## hafnon (hafnium orthosilicate), nearest-neighbor Va_O–Si_Hf pair
r2SCAN results
metastable (+2/+1) thermodynamic transition level above the valence band edge: 2.87 eV
metastable (+1/0) thermodynamic transition level above the valence band edge: 2.88 eV